Computed values

At the HSEsol level, MgCN$_{2}$ (space group R$\bar{3}$m) shows a magnetic moment of 0.00 μB/formula unit.